* Ta3Nb3P4N2 (space group P1): DFT-PBEsol computed energy gap 0.00 eV
* rock-salt yttrium mononitride (space group Fm-3m, No. 225), neutral interstitial Cu atom (Cu_i), 32-atom cell: DFT-PBE maximum displacement of a host atom from its unrelaxed position 0.292 Å
* orthorhombic Pr2Rh3Ge5 (space group Ibam, No. 72): DFT (r2SCAN) ρ 8.55 g/cm3, ΔE vs. competing phases -18 meV per atom, N(E_F) 0.43 per eV per atom
* cubic HfPt2Zn (space group Fm-3m, No. 225): DFT (r2SCAN) ρ 16.15 g/cm3, cohesive energy of the solid 5.72 eV/atom, N(E_F) 0.43 per eV per atom